Computed values

Crystal, Symmetry, Case, Functional, Calculated electronic band gap [eV]
O3-NaScO₂, "R3̄m, #166", P = 2 GPa, GW (G0W0@PBEsol), 6.50
marcasite FeS2, Pnnm, +3% uniaxial strain along [001], PBEsol, 0.95